DFT results

Si2GeN4 (P21/m), (010) surface, 7.4 Å film
functional: PBE0@PBE
calculated min. direct gap: 3.087 eV

LaCuGa₄Ge₂ (P4/mmm)
functional: DFT (PBEsol)
calculated density: 6.95 g cm⁻³
DOS(EF): 0.36 per eV per atom